r2SCAN+U gives manganese(III) fluoride (space group P4/m, #83) an E above hull of 19 meV atom⁻¹ and a ρ of 3.15 g/cm^3. In the lab, MnF3 (triclinic, distorted rhombohedral, P-1) shows a density of 3.66 g/cm³ (powder, X-ray diffraction).

r2SCAN+rVV10 gives C10H17IO5 (space group P2_1, #4) an E above hull of 207 meV atom⁻¹, a cohesive energy of 4.37 eV per atom, a ρ of 1.89 g/cm^3 and a formation energy per atom including spin-orbit coupling of -0.353 eV per atom.

r2SCAN+rVV10 gives Tl2BeI4 (space group P2_1, #4) an E above hull of 0.0 meV atom⁻¹, a cohesive energy of 2.76 eV per atom, a ρ of 6.01 g/cm^3 and a formation energy per atom including spin-orbit coupling of -0.645 eV per atom.

r²SCAN gives InGeTaS5 (space group P-1, #2) an E above hull of 97 meV atom⁻¹, a cohesive energy of 4.33 eV per atom, a ρ of 4.45 g/cm^3 and a formation energy per atom including spin-orbit coupling of -0.703 eV per atom.

r2SCAN+rVV10 gives C16H11Cl4CsO6 (space group P-1, #2) an E above hull of 271 meV atom⁻¹, a cohesive energy of 4.96 eV per atom and a ρ of 1.97 g/cm^3.

r2SCAN+rVV10 predicts that C14H12BrN5O2 (space group P-1, #2) has an E above hull of 229 meV atom⁻¹, a cohesive energy of 5.06 eV per atom and a ρ of 1.75 g/cm^3.

r2SCAN+U predicts that MgV8(PO4)12 (space group P1, #1) has an E above hull of 25 meV atom⁻¹ and a ρ of 3.15 g/cm^3.

r2SCAN+U gives SrV(PO4)2 (space group P-1, #2) an E above hull of 116 meV atom⁻¹ and a ρ of 3.38 g/cm^3.

r²SCAN predicts that Pm3MgAlS7 (space group P6_3, #173) (remark: 4f levels left out) has an E above hull of 0.0 meV atom⁻¹ and a ρ of 4.47 g/cm^3.

r2SCAN+rVV10 gives PbIn2Br2Cl2 (space group C2/m, #12) an E above hull of 68 meV atom⁻¹, a cohesive energy of 2.98 eV per atom, a ρ of 4.83 g/cm^3 and a formation energy per atom including spin-orbit coupling of -0.937 eV per atom.

r²SCAN predicts that germanium dioxide (space group Ima2, #46) has an E above hull of 96 meV atom⁻¹, a cohesive energy of 4.91 eV per atom and a ρ of 3.01 g/cm^3. In experiments on GeO2 (phase not stated), the density is 4.228 g/cm³ (given as specific gravity). In experiments on GeO2 (tetragonal, P42/mnm), the cohesive energy is 4.9919 eV per atom (0 K).

r²SCAN gives PtSbP (space group P213) an E above hull of 83 meV atom⁻¹, a cohesive energy of 4.45 eV per atom, a ρ of 10.08 g/cm^3 and a formation energy per atom including spin-orbit coupling of -0.572 eV per atom.

r2SCAN+U predicts that Sr4Bi4Mn2Nb4O23 (space group C2/m, #12) has an E above hull of 35 meV atom⁻¹, a ρ of 6.82 g/cm^3 and a formation energy per atom including spin-orbit coupling of -2.524 eV per atom.

r2SCAN+U gives Sr3CaCu4O8 (space group Pmmm, #47) an E above hull of 25 meV atom⁻¹ and a ρ of 5.54 g/cm^3.

r2SCAN+rVV10 predicts that Tl2TeS3 (space group Pnma, #62) has an E above hull of 0.0 meV atom⁻¹, a cohesive energy of 3.02 eV per atom, a ρ of 6.44 g/cm^3 and a formation energy per atom including spin-orbit coupling of -0.229 eV per atom.

r2SCAN+U+rVV10 gives TlCaVBr6 (space group C2/c) an E above hull of 48 meV atom⁻¹, a ρ of 4.35 g/cm^3 and a formation energy per atom including spin-orbit coupling of -1.387 eV per atom.

r²SCAN gives Rb2Zn(N3)4 (space group Pca2_1, #29) an E above hull of 173 meV atom⁻¹, a cohesive energy of 3.96 eV per atom and a ρ of 2.70 g/cm^3.

r²SCAN gives RbBaGaF6 (space group P-31c, #163) an E above hull of 69 meV atom⁻¹, a cohesive energy of 4.57 eV per atom and a ρ of 4.38 g/cm^3.

r2SCAN+U gives Cs2VO(P2O7) (space group Pnma, #62) an E above hull of 0.0 meV atom⁻¹ and a ρ of 3.62 g/cm^3.

r2SCAN+rVV10 predicts that Cs2KLuAs2 (space group Ibam, #72) has an E above hull of 0.0 meV atom⁻¹, a cohesive energy of 3.12 eV per atom and a ρ of 4.70 g/cm^3.

r²SCAN gives Ag3Rh2NpS6 (space group C2/m, #12) an E above hull of 51 meV atom⁻¹, a cohesive energy of 4.20 eV per atom, a ρ of 7.25 g/cm^3 and a formation energy per atom including spin-orbit coupling of -0.715 eV per atom.

r2SCAN+U gives LiPuO2 (space group P21/c) an E above hull of 33 meV atom⁻¹ and a ρ of 8.14 g/cm^3.

r2SCAN+rVV10 gives La2GeI2 (space group P-3m1, #164) an E above hull of 0.0 meV atom⁻¹, a cohesive energy of 4.57 eV per atom, a ρ of 5.33 g/cm^3 and a formation energy per atom including spin-orbit coupling of -1.481 eV per atom.

r²SCAN predicts that barium gadolinium fluoride (space group C2/c, #15) has an E above hull of 0.0 meV atom⁻¹, a cohesive energy of 5.83 eV per atom and a ρ of 6.01 g/cm^3.